| Formula | Symmetry | Theory | Remark | Total spin moment [μB/formula unit] |
|---|---|---|---|---|
| Nb2VGe2 | P4/mbm | DFT (PBEsol) | - | 0.00 |
| PtAg2Cl6 | No. 148 | optB86b-vdW | - | 0.00 |
| Pt4Pd3Co2 | No. 12 | optPBE-vdW | another spin order may be lower | 6.06 |
| NiO | No. 194 | hybrid DFT (HSE06) | - | 0.00 |
| In2Ca2O5 | No. 62 | hybrid DFT (HSE06) | - | 0.00 |
| NiP | No. 36 | DFT (r2SCAN) | - | 0.00 |
| 4H-SiC | - | hybrid DFT (HSE06) | - | 0.00 |
| PtTi3C2 | No. 194 | DFT (r2SCAN) | - | 0.00 |
| RhSr3O5 | No. 127 | DFT (r2SCAN) | the magnetic order is undecided | 1.00 |
| ZnCdTe2 | No. 115 | r²SCAN+rVV10 | - | 0.00 |
| SnNi2Cr | No. 221 | MS-PBEl | not the ground state | 2.59 |
| Fe2TiO4 | Imma | HSEsol | - | 0.00 |
| Ag2MgSiS4 | I-42m | DFT (r2SCAN) | - | 0.00 |
| Al2GaP3 | No. 156 | DFT (r2SCAN) | - | 0.00 |
| PtBeSe3 | No. 12 | r²SCAN+rVV10 | - | 0.00 |
| Mo3VO8 | Pmm2 | MS1 | doubtful; another spin order may be lower | 0.61 |
| TiNbRu2 | P4/mmm | DFT (r2SCAN) | - | 0.00 |
| TiCrN2 | No. 44 | DFT (PBE) | - | 0.00 |
| Ce2O2S | No. 164 | TM | - | 2.00 |
| MnAu6Zn | P4/mmm | DFT (r2SCAN) | - | 0.00 |
| MoErC2 | No. 62 | DFT (r2SCAN) | 4f moments left out | 0.00 |
| MoZnN2 | No. 186 | r²SCANh | - | 0.00 |
| Er2Ni3B6 | Cmmm | DFT (r2SCAN) | 4f moments left out | 0.52 |
| VSnSe4 | P-3m1 | DFT (PBEsol) | another spin order may be lower | 1.11 |